Calculated properties

| formula | space group | functional | energy width of the hyperbolic regime [eV] | CIE 1976 a,b chroma | L* value | a* | CIELAB yellow-blue coordinate b* | smallest eigenvalue of the plasma frequency tensor [eV] |
|---|---|---|---|---|---|---|---|---|
| D03 Ta3W | - | DFT (r2SCAN) | 0.00 | 1 | 73 | 0.00 | -1 | 8.36 |
| BaPd2In3 | Cmcm | DFT (r2SCAN) | 0.00 | 4 | 78 | 0.00 | 4 | 3.43 |
| YCo2B2 | I4/mmm | r2SCAN+rVV10 | 0.00 | 9 | 74 | 2 | 9 | 3.94 |
| Y5Ge6 | Cmmm | DFT (r2SCAN) | 0.00 | 3 | 73 | 2 | -2 | 1.93 |